At the DFT-r2SCAN level, magnesium fluoride (MgF₂) (space group P6̄m2) shows a magnetic moment of 0.00 μB/formula unit.
According to DFT-PBEsol, Al2 Fe3 Ge1 (space group R3̄m) (remark: not the ground state) has a magnetic moment of 4.49 μB/formula unit.
At the r2SCAN+rVV10 level, La2 S4 Sn1 (space group I4̄2d) shows a magnetic moment of 0.00 μB/formula unit.
According to rVV10, Co2 Fe6 Mn1 Ni1 (space group P4mm) (remark: another spin order may be lower) has a magnetic moment of 19.47 μB/formula unit.
At the DFT-r2SCAN level, Co1 Fe4 Rh1 (space group C2/m) shows a magnetic moment of 14.45 μB/formula unit.
According to rev-vdW-DF2, As3 Cs3 Ge1 Na2 (space group C2/m) has a magnetic moment of 0.00 μB/formula unit.
At the DFT-r2SCAN level, Ag2 Mn2 O6 Zn1 (space group R3̄) (remark: another spin order may be lower) shows a magnetic moment of 6.00 μB/formula unit.
At the DFT-r2SCAN level, Ge1 Ru1 Y1 (space group P6̄2m) shows a magnetic moment of 0.00 μB/formula unit.
At the r2SCAN+rVV10 level, Hg2Ge2As3P (space group C2) shows a magnetic moment of 0.00 μB/formula unit.
According to DFT-r2SCAN, Bi1 Ca2 O6 V1 (space group Cmc2₁) has a magnetic moment of 0.00 μB/formula unit.
According to DFT-r2SCAN, Hf1 O4 W1 (space group I4̄m2) has a magnetic moment of 0.00 μB/formula unit.
According to DFT-r2SCAN, Cu1 Os2 Sb4 Sn1 (space group I4̄2m) has a magnetic moment of 0.00 μB/formula unit.
At the DFT-PBEsol level, Cr2 Sb1 Te6 (space group P3̄1m) (remark: not the ground state) shows a magnetic moment of 4.60 μB/formula unit.
At the r2SCAN+rVV10 level, radium telluride (RaTe) (space group Fm3̄m) shows a magnetic moment of 0.00 μB/formula unit.
At the r2SCAN+U level, Mn5 O12 V4 (space group C2/c) shows a magnetic moment of 3.00 μB/formula unit.
According to DFT-r2SCAN, LaNb2N4 (space group C2/m) has a magnetic moment of 0.00 μB/formula unit.
According to DFT-r2SCAN, HfNi4Pd (space group F-43m) has a magnetic moment of 1.20 μB/formula unit.
According to DFT-r2SCAN, Ba1 Cd1 O6 Ru1 Sr1 (space group Cm) (remark: another spin order may be lower) has a magnetic moment of 2.0 μB/formula unit.
According to DFT-PBEsol, SrLuFe2O5 (space group P4/mmm) (remark: another spin order may be lower) has a magnetic moment of 6.49 μB/formula unit.
At the DFT-r2SCAN level, La2W2C3 (space group C2/m) shows a magnetic moment of 0.00 μB/formula unit.
At the DFT-HSE06 level, Ge1 O5 Sr3 (space group P4̄3m) shows a magnetic moment of 0.00 μB/formula unit.
According to r2SCAN+U+rVV10, Cr3SCl7 (space group P3m1) has a magnetic moment of 9.00 μB/formula unit.
According to DFT-r2SCAN, Zr4MoRu3 (space group P4/mmm) has a magnetic moment of 0.00 μB/formula unit.
According to DFT-r2SCAN, LuHfF7 (space group P42mc) has a magnetic moment of 0.00 μB/formula unit.
According to DFT-r2SCAN, Ir1 Sb1 Te1 (space group P2₁3) has a magnetic moment of 0.00 μB/formula unit.
According to DFT-r2SCAN, Fe3 Mn2 Zn1 (space group P4/mmm) (remark: the magnetic order is undecided) has a magnetic moment of 0.00 μB/formula unit.
At the DFT-PBEsol level, Ce1 O1 Ru1 Sb1 (space group P4/nmm) (remark: another spin order may be lower) shows a magnetic moment of 0.74 μB/formula unit.
According to DFT-PBE, Rb3 Se4 Ta1 (space group R3c) has a magnetic moment of 0.00 μB/formula unit.
At the DFT-PBEsol level, Ag1 Cr4 Te8 Zn1 (space group F4̄3m) (remark: another spin order may be lower) shows a magnetic moment of 11.38 μB/formula unit.
At the DFT-HSE06 level, Cu2InFeSe4 (space group I-42m) (remark: other calculations of this phase find no net moment) shows a magnetic moment of 5.00 μB/formula unit.
According to DFT-r2SCAN, Ni1 P8 Pt3 (space group R3̄) has a magnetic moment of 0.00 μB/formula unit.
At the DFT-r2SCAN level, Nb1 O8 Ti1 V2 (space group C2/m) (remark: another spin order may be lower) shows a magnetic moment of 3.0 μB/formula unit.